DFT results

rMS-RPBEl predicts that Cr₄AuGeC₂ in P6̄m2, #187 has a conventional cell volume of 90.70 Å³ and a number of formula units Z of 1. r2SCAN+D3(BJ) predicts that InAl₂GaTeSe₃ in Cm, #8 has a cell volume V (16 atoms) of 442.9 Å³. PBEsol predicts that NbW₂Si₆ in I4/mmm, #139 has a volume of the conventional unit cell (Z = 2) of 246.7 Å³ and a volume per atom of 13.70 Å³. PET-MAD-S 1.6 (machine-learned potential) predicts that PbSnSeTe in R3m has a conventional cell volume (hexagonal axes) of 376.0 Å³ and a number of formula units Z of 3. r2SCAN+U+rVV10 predicts that Cs₃Mn₂Cl₇ in I4/mmm, #139 has a unit-cell volume (Z = 2) of 701.3 Å³. r2SCAN+rVV10 gives Hg₂Sb₂Te₃ in R3̄m, #166 a conventional cell volume (hexagonal axes) of 641.6 Å³ and a number of formula units Z of 3. r2SCAN gives Ca₂Pd₆Be in Fm3̄m, #225 a cell volume of 590.4 Å³ and a number of atoms in the cell of 36. PBEsol+D3(BJ) predicts that Na2Ba2H3F3 in P-4m2 has a unit-cell volume of 143.1 Å³ and a number of formula units Z of 1. TPSS predicts that ScAlGeSe in I4̄m2, #119 has a unit cell volume (Z = 4) of 325.0 Å³. LAK predicts that hexagonal Na₃Bi in P6₃/mmc, #194 has a volume of the conventional unit cell of 252.9 Å³ and a number of formula units Z of 2. r2SCAN predicts that OsP4 in C2/c has a cell volume of 641.6 Å³ and a number of formula units Z of 8. SevenNet-l3i5 (machine-learned potential) gives thortveitite (Sc2Si2O7) in C2/m a unit cell volume (Z = 2) of 260.2 Å³.